Simulation summary

When the (100) surface plane of AuAg4In (C2/m) (13.0 Å film) is calculated with HSE06 hybrid DFT, the computed band gap is 0.00 eV.
We ran r2SCAN meta-GGA on CaGe(PO4)2 (C2/c) (at 300 K) and found that its lattice thermal conductivity κ_L of an individual 100 nm crystallite along the a axis is 2.1 W m⁻¹ K⁻¹, its single-grain lattice thermal conductivity κ_l (b axis, 100 nm grain) is 4.7 W m⁻¹ K⁻¹ and its phonon thermal conductivity in the c direction inside one 100 nm grain is 2.9 W m⁻¹ K⁻¹.
We ran r2SCAN shifted to the HSE06 gap+SOC on Ba2Bi2O2Se3 (C2/m) and found that its computed excess of the optical onset over the energy gap is 0.03 eV and its direct absorption onset at α = 10 μm⁻¹ is 2.04 eV.
When S on Mo's site in 3R-MoSeS (R3m) (in the growth that favours it most) is calculated with r2SCAN+rVV10 with HSE06 band edges, the defect formation energy ΔH_D,q (q = +1, E_F = E_V) is 3.90 eV, the defect formation energy ΔH_D,q (q = 0, E_F = E_V) is 3.73 eV, the defect formation energy ΔH_D,q (q = -1, E_F = E_V) is 4.36 eV, the defect formation energy ΔH_D,q (q = -2, E_F = E_V) is 5.51 eV and the defect formation energy ΔH_D,q (q = -3, E_F = E_V) is 7.21 eV.
We ran r2SCAN+rVV10 on CsBaNbS4 (P2_1/m) and found that its computed smallest direct band-gap energy E_g,dir is 2.69 eV.
We ran r2SCAN meta-GGA on Ba2PtH6 (Cmce) (at 300 K) and found that its median phonon mean free path for heat conduction is 15 nm, its median speed of heat-carrying phonons is 1.5 km s⁻¹ and its median lifetime of heat-carrying phonons is 11 ps.
When IrPd5 (Cmmm) is calculated with r2SCAN meta-GGA, the V/N is 14.8 Å³ per atom.
We ran r2SCAN+rVV10 on C2H6Cl3O2Ta (P-1) and found that its energy above hull (E_hull) is 103 meV atom⁻¹, its cohesive energy is 4.36 eV per atom, its density is 3.15 g/cc and its formation energy per atom including spin-orbit coupling is -0.972 eV per atom.